| crystal | symmetry | method | remark | result |
|---|---|---|---|---|
| ScNi4Sb2 | P42/mnm | GGA-PBEsol | - | conventional cell volume (Z = 2) 209.4 Å³; volume per atom 14.96 Å³ |
| NiSO4·H2O | C2/c | AM05 | - | conventional cell volume (Z = 4) 343.8 Å³; volume per atom 9.550 Å³ |
| Pb2Cd2SnSe5 | R3m | GGA-PBEsol | - | conventional cell volume (hexagonal axes) 763.6 Å³; number of formula units Z 3 |
| ZnS | P6222 | PET-MAD-S 1.6+D3(BJ) (machine-learned potential) | - | conventional cell volume 104.6 Å³; number of atoms in the cell 6 |
| LaGaBr4 | C2/m | r2SCAN+rVV10 | - | conventional cell volume 423.7 Å³; number of atoms in the cell 12 |
| Nb3NiSi2 | I4/mcm | r²SCAN | - | conventional cell volume (Z = 16) 1443 Å³ |
| AuVO2 | R-3m | GGA-PBE | doubtful | conventional cell volume (hexagonal axes, Z = 3) 185.7 Å³ |
| Mg3Sc2Rh | P4/mmm | AM05 | - | conventional cell volume (6 atoms) 123.0 Å³ |
| Sc4NbV3Ir8Sb8 | C2 | r²SCAN | - | conventional cell volume 946.6 Å³; number of atoms in the cell 48; volume per atom 19.72 Å³ |
| ZnCd7S8 | Cm | MACE-MPA-0 (machine-learned potential) | - | conventional cell volume 815.1 Å³; number of formula units Z 2 |
| Rb4PtBi2 | C2/m | r2SCAN+rVV10 | - | conventional cell volume 543.8 Å³; number of atoms in the cell 14 |
| double perovskite Sr2AlTaO6 | Fm-3m | r²SCAN | - | conventional cell volume 472.0 Å³; number of formula units Z 4 |
| ScPtNiGa | P63mc | GGA-PBEsol | - | conventional cell volume 123.5 Å³; number of atoms in the cell 8 |
| Sn7C3 | Imm2 | PET-OMat-S (machine-learned potential) | - | conventional cell volume 467.7 Å³; number of atoms in the cell 20 |
| Ca15HgAl24O52 | R3m | r²SCAN | - | conventional cell volume (hexagonal axes) 4077 Å³; number of atoms in the cell 276; volume per atom 14.77 Å³ |
| TaMo3Se8 | Imm2 | GFN1-xTB (tight binding) | - | conventional cell volume (24 atoms) 467.9 Å³ |